Simulation summary

1. SnPtSe$_4$ [P2/m, #10]: r2SCAN meta-GGA mean Se-site bond distance (CN = 3) 2.663 Å